{"formula": "Sr2RhTeO6", "sg": "C2/m", "xc": "r2SCAN meta-GGA", "mean field temperature [K]": 50, "Curie Weiss temperature [K]": -50, "magnon bandwidth [meV]": 26, "fastest magnon speed [km/s]": 21}
{"formula": "bilayer with BN on top of phosphorene", "xc": "HSE06 with r²SCAN's spin-orbit shift", "computed lower sheet's gap [eV]": 1.55, "computed upper sheet's gap [eV]": 5.65}
{"formula": "Sc2OBr2", "sg": "C2/m", "xc": "r²SCAN+rVV10 shifted to the HSE06 gap", "computed onset above band gap [eV]": 0.12, "onset of direct absorption at 10 per μm [eV]": 1.22, "direct absorption at 589 nm [per μm]": 20, "efficiency of an ideal solar cell 0.5 μm thick by direct absorption [%]": 19.2}
{"formula": "Ga2TeS4", "sg": "I4/m", "case": "vacancy on the S sublattice", "xc": "DD-RSH-CAM", "transition level above valence band (+2/0) [eV]": 0.65, "transition level below conduction band (+2/0) [eV]": 2.13, "transition level above valence band (0/-1) [eV]": 1.14, "transition level below conduction band (0/-1) [eV]": 1.65}
{"formula": "CrPaSe4", "sg": "C2/c", "xc": "r2SCAN meta-GGA", "energy above hull [meV/atom]": 44, "cohesive energy [eV/atom]": 4.51, "density [g/cm³]": 7.07, "formation energy with spin-orbit coupling [eV/atom]": -1.187}
{"formula": "LaSAt", "sg": "R-3m", "xc": "r²SCAN+rVV10 shifted to the HSE06 gap", "refractive index at long wavelengths": 2.30, "electronic permittivity": 5.29, "refractive index at 589 nm": 2.42, "birefringence at long wavelengths": 0.026, "birefringence at 589 nm": 0.033, "Abbe number": 14}
{"formula": "Y2Cu4GaGe3", "sg": "P-4m2", "xc": "r2SCAN meta-GGA", "electrons per atom (filled shells, Y 4d)": 2.2, "band centre from the Fermi level (filled shells, Y 4d) [eV]": -2.69, "electrons per atom (filled shells, Cu 3d)": 9.7, "band centre from the Fermi level (filled shells, Cu 3d) [eV]": -3.68, "electrons per atom (filled shells, Ga 4s)": 1.2, "band centre from the Fermi level (filled shells, Ga 4s) [eV]": -6.84}
{"formula": "hexagonal Tb(OH)3", "xc": "r2SCAN meta-GGA", "electron Frohlich coupling": 2.92, "electron polaron binding [meV]": 184, "electron polaron mass [m_e]": 1.1, "hole Frohlich coupling": 4.31, "hole polaron binding [meV]": 275, "mean longitudinal polar phonon [meV]": 61}